When tetragonal V2La3N6 (I4/mmm) is calculated with r2SCAN meta-GGA, the vibrational entropy S_vib at T = 50 K is 14 J/(mol K), the vibrational entropy S_vib at T = 100 K is 58 J/(mol K), the vibrational entropy S_vib at T = 200 K is 152 J/(mol K), the vibrational entropy S_vib at T = 298 K is 232 J/(mol K), the vibrational entropy S_vib at T = 600 K is 400 J/(mol K) and the vibrational entropy S_vib at T = 1000 K is 535 J/(mol K).
We ran PBEsol+DMFT on rhombohedral NiIr4Si2 (R-3m) ((0001) in-plane biaxial strain of +4.5%, no out-of-plane cell relaxation) and found that its Sommerfeld coefficient is 12.523 mJ/(mol K²).
We ran PBEsol+DMFT on tetragonal Pd4RuCo3Si4 (I-42m) and found that its Sommerfeld coefficient is 43.46 mJ/(mol K²).
We ran r2SCAN meta-GGA on tetragonal In4Co12C3 (P4/mmm) and found that its distance to the convex hull is 129 meV/atom, its cohesive energy (E_coh) is 4.57 eV atom⁻¹, its density of states at the Fermi level is 0.43 per eV per atom, its γ_band is 19.2 mJ/(mol K²) and its crystal density is 9.05 g/cm3.
We ran r2SCAN meta-GGA on tetragonal AlNiTa2 (P4mm) and found that its distance to the convex hull is 96 meV/atom, its cohesive energy (E_coh) is 6.34 eV atom⁻¹, its density of states at the Fermi level is 0.56 per eV per atom, its γ_band is 5.32 mJ/(mol K²), its crystal density is 12.31 g/cm3 and its formation energy with SOC is -0.298 eV atom⁻¹.
When cubic antiperovskite Sr3NBi is calculated with PET-OMAD-S (machine-learned potential), the direction-averaged CLTE at room temperature is 17.37 ppm/K, the overall Grueneisen parameter (T = 300 K) is 1.724, the C_p(300 K) is 121.25 J/(mol K) and the third-law entropy at 298.15 K is 203.90 J/(mol K).
We ran r2SCAN, harmonic on cubic GaTi7C8 (Fm-3m) and found that its ratio of the frequencies just above and just below the lowest phonon gap in r2SCAN (1 for a gapless spectrum) is 1, its E_ZPE (r2SCAN) is 77.2 meV/atom, its entropy of lattice vibrations at 298 K at the r2SCAN level is 232 J/(mol K) and its harmonic vibrational heat capacity per unit volume at 298 K calculated with r2SCAN is 2.89 MJ/(m³·K).
When Heusler TaRu2Al (Fm-3m) is calculated with DFT (PBEsol), the softest optical mode frequency at q = 0 (negative if unstable) is 176.0 cm^-1, the direction-averaged CLTE at room temperature is 5.845 ppm/K, the overall Grueneisen parameter (T = 300 K) is 1.752, the C_p(300 K) is 91.64 J/(mol K) and the third-law entropy at 298.15 K is 107.44 J/(mol K).
We ran PBEsol+DMFT on monoclinic MoAl (C2/m) and found that its Sommerfeld coefficient is 3.386 mJ/(mol K²).
When hexagonal holmium digallide (HoGa2) (P6/mmm) (element: Ga) is calculated with r2SCAN, harmonic, the ratio of the frequencies just above and just below the lowest phonon gap in r2SCAN (1 for a gapless spectrum) is 1, the E_ZPE (r2SCAN) is 25.6 meV/atom, the entropy of lattice vibrations at 298 K at the r2SCAN level is 118.2 J/(mol K), the Ga phonon band center from r2SCAN is 161 cm^-1, the Ga-sublattice mean force constant at the r2SCAN level is 134 N/m and the square root of the one-axis MSD of gallium atoms at 0 K calculated with the r²SCAN functional is 0.0458 Å.
When YPtSb (F-43m) is calculated with PET-OMAD-S (machine-learned potential), the direction-averaged CLTE at room temperature is 9.215 ppm/K, the overall Grueneisen parameter (T = 300 K) is 1.704, the C_p(300 K) is 73.17 J/(mol K) and the third-law entropy at 298.15 K is 116.34 J/(mol K).
When monoclinic CrMnS4 (C2/m) is calculated with r2SCAN+rVV10, the distance to the convex hull is 58 meV/atom, the cohesive energy (E_coh) is 4.04 eV atom⁻¹, the density of states at the Fermi level is 0.36 per eV per atom, the γ_band is 5.10 mJ/(mol K²) and the crystal density is 3.72 g/cm3.